| formula | symmetry | system | theory | remark | result |
|---|---|---|---|---|---|
| tetragonal Li2AcV2O6 | P4/mmm | double counting: following, bands: r2scan, kelvin: 600 | r2SCAN+DMFT at 600 K | - | magnetic-ion character at the poorer band edge in DMFT, set to 0 if gapless or if a wide band determines the gap 0.00 % |
| monoclinic RhNb3O10 | Pm | double counting: following, bands: r2scan, kelvin: 600 | r2SCAN+DMFT at 600 K | - | magnetic-ion character at the poorer band edge in DMFT, set to 0 if gapless or if a wide band determines the gap 0.00 % |
| monoclinic Ru2O5 | C2/c | - | r2SCAN+DMFT at 600 K | - | magnetic-ion character at the poorer band edge in DMFT, set to 0 if gapless or if a wide band determines the gap 0.00 % |
| trigonal K3LiMgTi4Te9 | P3m1 | double counting: fixed, kelvin: 600 | PBEsol+DMFT at 600 K with a fixed double counting | - | magnetic-ion character at the poorer band edge in DMFT, set to 0 if gapless or if a wide band determines the gap 0.00 % |
| tetragonal YFeC | P42/mmc | double counting: fixed, bands: pbesol, kelvin: 600 | PBEsol+DMFT at 600 K with a fixed double counting | - | magnetic-ion character at the poorer band edge in DMFT, set to 0 if gapless or if a wide band determines the gap 0.00 % |
| orthorhombic Ru3O8 | Cmmm | - | PBEsol+DMFT at 600 K | - | magnetic-ion character at the poorer band edge in DMFT, set to 0 if gapless or if a wide band determines the gap 0.00 % |
| tetragonal Co7Ni2Al | P4/mmm | double counting: fixed, bands: r2scan, kelvin: 600 | r2SCAN+DMFT at 600 K with a fixed double counting | - | magnetic-ion character at the poorer band edge in DMFT, set to 0 if gapless or if a wide band determines the gap 0.00 %; mean long-time local moment on cobalt in dynamical mean-field theory 0.96 μ_B |
| La2FeTiAsN3 | P4/nmm | double counting: fixed, bands: pbesol, kelvin: 600 | PBEsol+DMFT at 600 K with a fixed double counting | - | magnetic-ion character at the poorer band edge in DMFT, set to 0 if gapless or if a wide band determines the gap 0.00 % |
| rhombohedral NiTaN2 | R-3m | double counting: following, bands: r2scan, kelvin: 600 | r2SCAN+DMFT at 600 K | - | magnetic-ion character at the poorer band edge in DMFT, set to 0 if gapless or if a wide band determines the gap 64 % |
| cubic LaMo4Sb12 | Im-3 | double counting: fixed, kelvin: 600 | PBEsol+DMFT at 600 K with a fixed double counting | - | magnetic-ion character at the poorer band edge in DMFT, set to 0 if gapless or if a wide band determines the gap 0.00 % |
| hexagonal ThMn3Ni2 | P6/mmm | double counting: fixed, kelvin: 600 | r2SCAN+DMFT at 600 K with a fixed double counting | - | magnetic-ion character at the poorer band edge in DMFT, set to 0 if gapless or if a wide band determines the gap 0.00 % |
| Ni6SiB | P4/mmm | - | r2SCAN+DMFT at 600 K with a fixed double counting | - | magnetic-ion character at the poorer band edge in DMFT, set to 0 if gapless or if a wide band determines the gap 0.00 % |
| tetragonal MnTaN | P4/nmm | j: 1.0, double counting: following, bands: r2scan, kelvin: 600 | r2SCAN+DMFT at 600 K with J = 1 eV | - | magnetic-ion character at the poorer band edge in DMFT, set to 0 if gapless or if a wide band determines the gap 0.00 % |
| orthorhombic La2Co3 | Cmce | - | PBEsol+DMFT at 600 K with a fixed double counting | - | magnetic-ion character at the poorer band edge in DMFT, set to 0 if gapless or if a wide band determines the gap 0.00 %; mean long-time local moment on cobalt in dynamical mean-field theory 0.62 μ_B |
| orthorhombic SmMoFe11 | Imm2 | - | r2SCAN+DMFT at 600 K with a fixed double counting | 4f levels left out; 4f moments left out | magnetic-ion character at the poorer band edge in DMFT, set to 0 if gapless or if a wide band determines the gap 0.00 %; mean long-time local moment on iron in dynamical mean-field theory 1.26 μ_B |
| cubic Zr4CoPd4Sn4 | P-43m | j: 0.55, double counting: fixed, bands: r2scan, kelvin: 600 | r2SCAN+DMFT at 600 K with J = 0.55 eV and a fixed double counting | - | magnetic-ion character at the poorer band edge in DMFT, set to 0 if gapless or if a wide band determines the gap 0.00 % |
| B2 NiAl | Pm-3m | - | r2SCAN+DMFT at 600 K with a fixed double counting | - | magnetic-ion character at the poorer band edge in DMFT, set to 0 if gapless or if a wide band determines the gap 0.00 % |
| tetragonal CoGeS3 | P42/mnm | double counting: following, bands: pbesol, kelvin: 600 | PBEsol+DMFT at 600 K | - | magnetic-ion character at the poorer band edge in DMFT, set to 0 if gapless or if a wide band determines the gap 49 % |
| triclinic CuV2O6 | P-1 | - | r2SCAN+DMFT at 600 K | - | magnetic-ion character at the poorer band edge in DMFT, set to 0 if gapless or if a wide band determines the gap 24 % |
| cubic CeFe4Sb12 | Im-3 | - | r2SCAN+DMFT at 600 K with a fixed double counting and no 4f levels on trivalent Ce | - | magnetic-ion character at the poorer band edge in DMFT, set to 0 if gapless or if a wide band determines the gap 0.00 % |
| orthorhombic NiCoSe4 | Pca21 | - | r2SCAN+DMFT at 600 K with a fixed double counting | - | magnetic-ion character at the poorer band edge in DMFT, set to 0 if gapless or if a wide band determines the gap 0.00 % |
| Fe5Ge2 | R-3m | double counting: fixed, bands: pbesol, kelvin: 600 | PBEsol+DMFT at 600 K with a fixed double counting | - | magnetic-ion character at the poorer band edge in DMFT, set to 0 if gapless or if a wide band determines the gap 0.00 % |
| monoclinic Nb2Mo2C3 | C2/m | - | r2SCAN+DMFT at 600 K with a fixed double counting | - | magnetic-ion character at the poorer band edge in DMFT, set to 0 if gapless or if a wide band determines the gap 0.00 % |
| orthorhombic NiAlS2 | I212121 | double counting: fixed, bands: pbesol, kelvin: 600 | PBEsol+DMFT at 600 K with no U on the anions and a fixed double counting | - | magnetic-ion character at the poorer band edge in DMFT, set to 0 if gapless or if a wide band determines the gap 56 % |
| tetragonal CeRuGe5 | I4/mcm | - | r2SCAN+DMFT at 600 K with a fixed double counting and no 4f levels on trivalent Ce | - | magnetic-ion character at the poorer band edge in DMFT, set to 0 if gapless or if a wide band determines the gap 0.00 % |
| orthorhombic La8Fe4Ti4GeAsP2N12 | Pmm2 | double counting: fixed, bands: pbesol, kelvin: 600 | PBEsol+DMFT at 600 K with a fixed double counting | - | magnetic-ion character at the poorer band edge in DMFT, set to 0 if gapless or if a wide band determines the gap 0.00 % |
| orthorhombic Hf6CrMn3Ga2N2 | Ima2 | - | r2SCAN+DMFT at 600 K with a fixed double counting | - | magnetic-ion character at the poorer band edge in DMFT, set to 0 if gapless or if a wide band determines the gap 0.00 % |
| trigonal Ni2Pd5Cu4Au | P-3m1 | - | r2SCAN+DMFT at 600 K with a fixed double counting | - | magnetic-ion character at the poorer band edge in DMFT, set to 0 if gapless or if a wide band determines the gap 0.00 % |
| cubic CrAl4 | Im-3m | double counting: fixed, kelvin: 600 | PBEsol+DMFT at 600 K with a fixed double counting | - | magnetic-ion character at the poorer band edge in DMFT, set to 0 if gapless or if a wide band determines the gap 0.00 % |
| monoclinic NiCoS4 | P21/c | double counting: fixed, bands: pbesol, kelvin: 600 | PBEsol+DMFT at 600 K with a fixed double counting | - | magnetic-ion character at the poorer band edge in DMFT, set to 0 if gapless or if a wide band determines the gap 0.00 % |
| monoclinic FeCoAl2 | P2/m | double counting: fixed, bands: pbesol, kelvin: 600 | PBEsol+DMFT at 600 K with a fixed double counting | - | magnetic-ion character at the poorer band edge in DMFT, set to 0 if gapless or if a wide band determines the gap 0.00 % |
| CoPd3Zn4 | I4/mmm | double counting: fixed, bands: r2scan, kelvin: 600 | r2SCAN+DMFT at 600 K with a fixed double counting | - | magnetic-ion character at the poorer band edge in DMFT, set to 0 if gapless or if a wide band determines the gap 0.00 % |